First-principles data

## Sr3O5C (I4/mcm), S_O, site 16l at 0.12 0.62 0.33
r²SCAN with HSE06 band edges results
zero-phonon line for hole capture in charge state -2: 5.13 eV
lattice relaxation energy for hole capture by the -2 charge state: 1.68 eV
mean phonon energy of the q → q + 1 hole-capture transition with q = -2: 88 meV
classical barrier height Eb for nonradiative h⁺ capture at q = -2: 1.78 eV
photoluminescence peak energy for radiative recombination of a valence-band hole with the defect in charge state -2: 3.46 eV
emission FWHM at 300 K for hole capture in charge state -2: 0.94 eV

## olivine-type Mg2SiSe4, Eu_Mg, site 4c at 0.23 0.25 0.49
r²SCAN with HSE06 band edges results
ZPL of the conduction-band-to-defect transition (initial charge state +1): 2.21 eV
relaxation energy for electron capture in charge state +1: 0.20 eV
free-to-bound emission peak (radiative electron capture, initial q = +1): 2.01 eV
full width at half maximum of the emission band at 300 K for electron capture at charge +1: 0.24 eV

## beta-Si3N4 (P63/m), Cd on Si's site
r²SCAN with HSE06 band edges results
ZPL of the conduction-band-to-defect transition (initial charge state -1): 4.10 eV
relaxation energy for electron capture in charge state -1: 0.76 eV
avg. phonon energy (e⁻ capture at q = -1): 93 meV
lower bound on the HR factor for electron capture at charge -1: 8.1
classical barrier for electron capture by multiphonon emission at a center of charge -1: 3.71 eV
free-to-bound emission peak (radiative electron capture, initial q = -1): 3.35 eV

## VMg2N3 (Cmc21), H_i
r²SCAN with HSE06 band edges results
zero-phonon line for hole capture in charge state 0: 2.44 eV
lattice relaxation energy for hole capture by the 0 charge state: 0.46 eV
mean phonon energy of the q → q + 1 hole-capture transition with q = 0: 94 meV
Huang–Rhys factor S (lower bound, hole capture, q = 0): 4.9
classical barrier height Eb for nonradiative h⁺ capture at q = 0: 2.13 eV
photoluminescence peak energy for radiative recombination of a valence-band hole with the defect in charge state 0: 1.98 eV

## wurtzite ZnS, S_i
r²SCAN with HSE06 band edges results
zero-phonon line for hole capture in charge state -2: 2.74 eV
lattice relaxation energy for hole capture by the -2 charge state: 1.00 eV
mean phonon energy of the q → q + 1 hole-capture transition with q = -2: 17 meV
Huang–Rhys factor S (lower bound, hole capture, q = -2): 59.3
classical barrier height Eb for nonradiative h⁺ capture at q = -2: 0.75 eV
photoluminescence peak energy for radiative recombination of a valence-band hole with the defect in charge state -2: 1.74 eV

## CuGePS (R3m), vanadium dopant on a Cu site
r²SCAN with HSE06 band edges results
remark: further charges may be stable
ZPL of the conduction-band-to-defect transition (initial charge state +2): 0.39 eV
relaxation energy for electron capture in charge state +2: 0.08 eV
free-to-bound emission peak (radiative electron capture, initial q = +2): 0.31 eV
full width at half maximum of the emission band at 300 K for electron capture at charge +2: 0.15 eV

## SnAg2TeS2 (Imm2), V_Te
r²SCAN+rVV10 with HSE06 band edges results
zero-phonon line for hole capture in charge state -1: 0.76 eV
lattice relaxation energy for hole capture by the -1 charge state: 0.13 eV
photoluminescence peak energy for radiative recombination of a valence-band hole with the defect in charge state -1: 0.63 eV
emission FWHM at 300 K for hole capture in charge state -1: 0.19 eV

## SrGeO3 (P-1), V_O, site 2i at 0.04 0.41 0.4
r²SCAN with HSE06 band edges results
remark: further charges may be stable
ZPL of the conduction-band-to-defect transition (initial charge state +2): 2.66 eV
classical barrier for electron capture by multiphonon emission at a center of charge +2: 0.04 eV

## bixbyite In2O3 (Ia-3), Na on In's site, site 24d at 0.28 0 0.25
r²SCAN with HSE06 band edges results
remark: further charges may be stable
ZPL of the conduction-band-to-defect transition (initial charge state -1): 1.01 eV
relaxation energy for electron capture in charge state -1: 0.85 eV
avg. phonon energy (e⁻ capture at q = -1): 45 meV
lower bound on the HR factor for electron capture at charge -1: 18.9
classical barrier for electron capture by multiphonon emission at a center of charge -1: 0.01 eV

## chalcopyrite CdSiAs2 (I-42d), Co_Cd
r²SCAN with HSE06 band edges results
zero-phonon line for hole capture in charge state -1: 0.98 eV
lattice relaxation energy for hole capture by the -1 charge state: 0.17 eV
mean phonon energy of the q → q + 1 hole-capture transition with q = -1: 22 meV
Huang–Rhys factor S (lower bound, hole capture, q = -1): 7.9
classical barrier height Eb for nonradiative h⁺ capture at q = -1: 0.94 eV
photoluminescence peak energy for radiative recombination of a valence-band hole with the defect in charge state -1: 0.80 eV

## Al5As3S3 (Pmm2), Mn_Al, site 2h at 0.5 0.18 0.5
r²SCAN with HSE06 band edges results
ZPL of the conduction-band-to-defect transition (initial charge state 0): 1.51 eV
relaxation energy for electron capture in charge state 0: 0.22 eV
avg. phonon energy (e⁻ capture at q = 0): 40 meV
free-to-bound emission peak (radiative electron capture, initial q = 0): 1.30 eV

## Si2CN4 (Aea2), Sn_C
DD-RSH-CAM results
ZPL of the conduction-band-to-defect transition (initial charge state 0): 3.89 eV
relaxation energy for electron capture in charge state 0: 1.55 eV
avg. phonon energy (e⁻ capture at q = 0): 62 meV
lower bound on the HR factor for electron capture at charge 0: 25.0
classical barrier for electron capture by multiphonon emission at a center of charge 0: 0.89 eV
free-to-bound emission peak (radiative electron capture, initial q = 0): 2.34 eV

## IrSbAs (P21/c), O_As
r²SCAN with HSE06 band edges results
zero-phonon line for hole capture in charge state 0: 0.97 eV
lattice relaxation energy for hole capture by the 0 charge state: 0.09 eV
photoluminescence peak energy for radiative recombination of a valence-band hole with the defect in charge state 0: 0.88 eV
emission FWHM at 300 K for hole capture in charge state 0: 0.16 eV

## Sr3SbBO3 (P63/mmc), C_Sb
r²SCAN with HSE06 band edges results
zero-phonon line for hole capture in charge state -1: 1.65 eV
lattice relaxation energy for hole capture by the -1 charge state: 0.59 eV
mean phonon energy of the q → q + 1 hole-capture transition with q = -1: 32 meV
Huang–Rhys factor S (lower bound, hole capture, q = -1): 18.5
classical barrier height Eb for nonradiative h⁺ capture at q = -1: 0.47 eV
photoluminescence peak energy for radiative recombination of a valence-band hole with the defect in charge state -1: 1.06 eV